Computed values

DFT-r2SCAN gives Ta3Fe3Ni3Al2Ga in Imm2 a cell volume of 315.5 Å³ and a number of formula units Z of 2.
DFT-r2SCAN gives PtY2 in Pnma a cell volume (12 atoms) of 302.2 Å³.
PET-OMat-S (machine-learned potential) gives Al3P2As in Cc a cell volume of 520.9 Å³ and a number of atoms in the cell of 24.
DFT-PBEsol predicts that Al2Sc6N in Fm-3m has a cell volume (36 atoms) of 677.2 Å³.